Computed values

Calculations on In2GaAl2B3P8 (P222, no. 16) with r2SCAN yield a unit-cell volume (16 atoms) of 287.1 Å³ and a volume per atom of 17.94 Å³.
With HSE06, we obtain for Sr3CaGa8(SeO3)16 (P1, no. 1) a unit cell volume of 1049 Å³, a number of formula units Z of 1 and a volume per atom of 13.80 Å³.
Calculations on ordered In0.5Al0.5N (I-42d, no. 122) with PBE yield a volume of the unit cell (16 atoms) of 208.8 Å³.
With r2SCAN, we obtain for AlIn4P3Sb2 (Imm2, no. 44) a volume of the conventional unit cell of 556.4 Å³ and a number of formula units Z of 2.
Calculations on NaAsS2 (C2/c) with PET-MAD-S 1.6 (machine-learned potential) yield a volume of the unit cell of 362.8 Å³, a number of formula units Z of 4 and a volume per atom of 22.68 Å³.
Calculations on KInSn (F-43m, no. 216) with PET-MAD-S 1.6 (machine-learned potential) yield a unit cell volume of 403.3 Å³, a number of atoms in the cell of 12 and a volume per atom of 33.61 Å³.
Calculations on Ta2Se3S (P3m1) with rev-vdW-DF2 yield a unit cell volume of 128.9 Å³, a number of formula units Z of 1 and a volume per atom of 21.49 Å³.
With r2SCAN+rVV10, we obtain for Pb2HgO2IBr (Cm, no. 8) a cell volume V (14 atoms) of 341.5 Å³ and a volume per atom of 24.39 Å³.
With r2SCAN, we obtain for Na2Ca2N (P-3m1, no. 164) a conventional cell volume of 143.7 Å³ and a number of formula units Z of 1.
Calculations on Ba2Cu2MgS4 (Fddd, no. 70) with r2SCAN+rVV10 yield a unit cell volume of 1615 Å³ and a number of atoms in the cell of 72.
Calculations on InAl4Sb5 (Imm2) with PET-OMAD-S (machine-learned potential) yield a cell volume V of 602.0 Å³ and a number of formula units Z of 2.
With MACE-MPA-0 (machine-learned potential), we obtain for CoPt2Ni3Si6 (P4mm, no. 99) a unit cell volume of 152.1 Å³, a number of formula units Z of 1 and a volume per atom of 12.68 Å³.
With r2SCAN, we obtain for W2CoPt5 (Amm2, no. 38) a volume of the conventional unit cell of 236.0 Å³, a number of formula units Z of 2 and a volume per atom of 14.75 Å³.
Calculations on Li2PbNb2O7 (I4/mmm, no. 139) with r2SCAN+rVV10 yield a cell volume (Z = 2) of 280.1 Å³ and a volume per atom of 11.67 Å³.
Calculations on Sn2ZnSSe2 (P3m1, no. 156) with r2SCAN yield a volume of the conventional unit cell (Z = 2) of 380.3 Å³ and a volume per atom of 31.69 Å³.
With r2SCAN, we obtain for Lu2SnS5 (Imm2, no. 44) a volume of the conventional unit cell of 400.5 Å³, a number of formula units Z of 2 and a volume per atom of 25.03 Å³.
With PBEsol, we obtain for In2AsSb (P-4m2, no. 115) a unit-cell volume of 125.5 Å³ and a number of formula units Z of 1.
Calculations on BS (R3m, no. 160) with r2SCAN+rVV10 yield a volume of the conventional unit cell (hexagonal axes) of 164.4 Å³, a number of formula units Z of 6 and a volume per atom of 13.70 Å³.
Calculations on ICl3 (P-1, no. 2) with HSE06+D3 yield a volume of the conventional unit cell of 268.0 Å³ and a number of atoms in the cell of 8.
With EAM (force field), we obtain for Fe2Ni9Cu (P4/mmm, no. 123) a cell volume V of 133.3 Å³ and a number of atoms in the cell of 12.
With r2SCAN+rVV10, we obtain for LiBaBi (Pnma) a cell volume (12 atoms) of 383.8 Å³ and a volume per atom of 31.98 Å³.
With r2SCAN+U, we obtain for FePt3O6 (Cmmm, no. 65) a volume of the unit cell of 225.6 Å³ and a number of formula units Z of 2.
With optPBE-vdW, we obtain for Cu2CdGeS3Se (Cm, no. 8) a cell volume V (16 atoms) of 345.5 Å³.
Calculations on Cs2HgSiSe4 (I-42m) with PBEsol+D3 yield a unit-cell volume (16 atoms) of 483.9 Å³.
With r2SCAN+rVV10, we obtain for BiGaO2 (Ibam, no. 72) a volume of the unit cell (96 atoms) of 1761 Å³.
With r2SCAN, we obtain for SrAu2Zn2 (P4/nmm, no. 129) a volume of the unit cell (10 atoms) of 212.9 Å³.
With r2SCAN, we obtain for Cu2GaAlTe4 (I-42m, no. 121) a unit cell volume of 437.6 Å³, a number of atoms in the cell of 16 and a volume per atom of 27.35 Å³.
With EAM (force field), we obtain for CoPd2Ni3 (Amm2) a cell volume of 149.1 Å³, a number of atoms in the cell of 12 and a volume per atom of 12.43 Å³.
With HSEsol, we obtain for BaCu2ThTe4 (C2/m, no. 12) a unit-cell volume of 492.8 Å³ and a number of formula units Z of 2.
With LDA, we obtain for TiAl (Cmcm, no. 63) a volume of the unit cell (8 atoms) of 124.3 Å³ and a volume per atom of 15.54 Å³.
With rVV10, we obtain for Hf2Ni2BiSb (C2/m, no. 12) a cell volume (Z = 4) of 532.1 Å³ and a volume per atom of 22.17 Å³.
With mBEEF, we obtain for NbNi2Si2 (I4/mmm, no. 139) a cell volume (10 atoms) of 125.3 Å³.